Simulation summary

GaAlO₃ (R3c, #161)
functional: rev-vdW-DF2
unit cell volume (hexagonal axes, 30 atoms): 280.0 Å³

Ti₂GeO₆ (C2/c, #15)
functional: MACE-MPA-0 (machine-learned potential)
unit cell volume (36 atoms): 724.5 Å³
volume per atom: 20.13 Å³

TmIrSn (P6̄2m, #189)
functional: r2SCAN
unit cell volume (Z = 3): 183.8 Å³

NbMoS₄ (Pm, #6)
functional: PBE+D3(BJ)
unit cell volume: 105.7 Å³
number of formula units Z: 1

LiInO2 (R-3m)
functional: optPBE-vdW
unit cell volume (hexagonal axes): 168.1 Å³
number of formula units Z: 3

NaMn₂CrO₆ (C2/c, #15)
functional: r2SCAN+U
unit cell volume (Z = 4): 488.0 Å³
volume per atom: 12.20 Å³

Zr₂Co₃Al (P6₃/mmc, #194)
functional: r2SCAN
unit cell volume (12 atoms): 169.9 Å³

TaMoW8 (P-1)
functional: r2SCAN+SOC
unit cell volume (Z = 1): 160.6 Å³